DFT results

Within HSE06, CaMg5P4 (P-3m1, #164) (biaxially strained by +1.6% in the (0001) plane) is found to have a volume of 20.9 A^3/atom.